Simulation summary

SrLaAsSe in #160 | r2SCAN+rVV10 | phonon contribution to the entropy (T = 50 K) 19.6 J/(mol K) | phonon contribution to the entropy (T = 100 K) 61.6 J/(mol K) | phonon contribution to the entropy (T = 200 K) 121.6 J/(mol K) | phonon contribution to the entropy (T = 298 K) 159.6 J/(mol K) | phonon contribution to the entropy (T = 600 K) 228.0 J/(mol K) | phonon contribution to the entropy (T = 1000 K) 278.8 J/(mol K)
SrSbO2F in #11 | r²SCAN | phonon contribution to the entropy (T = 50 K) 15.5 J/(mol K) | phonon contribution to the entropy (T = 100 K) 44.0 J/(mol K) | phonon contribution to the entropy (T = 200 K) 96.0 J/(mol K) | phonon contribution to the entropy (T = 298 K) 135.5 J/(mol K) | phonon contribution to the entropy (T = 600 K) 214.5 J/(mol K) | phonon contribution to the entropy (T = 1000 K) 276.5 J/(mol K)